{"formula": "SrFe3(P2O7)2", "sg": "P2_1/c, monoclinic", "xc": "r²SCAN+U", "average frequency weighted by the Sr partial VDOS [1/cm]": 119, "average frequency weighted by the Fe partial VDOS [1/cm]": 200, "average frequency weighted by the P partial VDOS [1/cm]": 642, "average frequency weighted by the O partial VDOS [1/cm]": 519}
{"formula": "K2AuBi", "sg": "Cmcm, orthorhombic", "xc": "r²SCAN+rVV10", "average frequency weighted by the K partial VDOS [1/cm]": 99, "average frequency weighted by the Au partial VDOS [1/cm]": 58, "average frequency weighted by the Bi partial VDOS [1/cm]": 74}
{"formula": "Na2ZnO2", "sg": "P2_1/c, monoclinic", "xc": "r²SCAN", "average frequency weighted by the Na partial VDOS [1/cm]": 202, "average frequency weighted by the Zn partial VDOS [1/cm]": 188, "average frequency weighted by the O partial VDOS [1/cm]": 363}
{"formula": "BiCu2F6", "sg": "C2/m, monoclinic", "xc": "r²SCAN", "mean phonon frequency [1/cm]": 201, "Debye characteristic temperature from the first moment of the phonon spectrum [K]": 385, "width of the widest forbidden frequency range between phonon bands [1/cm]": 0, "ZPE [meV per atom]": 37.3, "constant-volume specific heat (Cv, 298 K) [J g⁻¹ K⁻¹]": 0.453}
{"formula": "K2NiF4-type Rb2MnF4", "xc": "r²SCAN+U", "average frequency weighted by the Rb partial VDOS [1/cm]": 85, "average frequency weighted by the Mn partial VDOS [1/cm]": 213, "average frequency weighted by the F partial VDOS [1/cm]": 217}
{"formula": "AuCrS4", "sg": "P2/m", "xc": "r²SCAN", "average frequency weighted by the Au partial VDOS [1/cm]": 117, "average frequency weighted by the Cr partial VDOS [1/cm]": 233, "average frequency weighted by the S partial VDOS [1/cm]": 271}
{"formula": "MnAlO(PO4)", "sg": "P21/c", "xc": "r²SCAN+U", "average frequency weighted by the Mn partial VDOS [1/cm]": 190, "average frequency weighted by the Al partial VDOS [1/cm]": 485, "average frequency weighted by the P partial VDOS [1/cm]": 653, "average frequency weighted by the O partial VDOS [1/cm]": 515}
{"formula": "ZnSnF4", "sg": "P-1, triclinic", "xc": "r²SCAN", "average frequency weighted by the Zn partial VDOS [1/cm]": 185, "average frequency weighted by the Sn partial VDOS [1/cm]": 107, "average frequency weighted by the F partial VDOS [1/cm]": 256}